crystal	space group	functional	result
Ba2Zn2As3	C2/m	r2SCAN+rVV10	elastic constant C44 41.0 GPa; elastic constant C55 36.1 GPa; elastic constant C66 27.8 GPa; elastic constant C15 -7.8 GPa; elastic constant C25 2.1 GPa; elastic constant C35 -1.8 GPa
La3ScSn12	P4/mmm	r2SCAN	shear elastic modulus 23.1 GPa; elastic modulus (E) 61.4 GPa; transverse contraction ratio 0.33; ρ 7.30 g/cc; bulk modulus (K) 60.4 GPa; AU 0.83
Cd3Zn2TeSe4	Imm2	HSE06+SOC	S_undoped(900 K) with DOS scattering -670 μV/K
Cu2AsSe2S	Cmc2_1	r2SCAN	interband ε2 at 0.5 eV 7.7; interband ε2 at 0.75 eV 5.8; interband ε2 at 1 eV 7.1; interband ε2 at 1.25 eV 4.7; interband ε2 at 1.5 eV 4.5; interband ε2 at 2 eV 2.3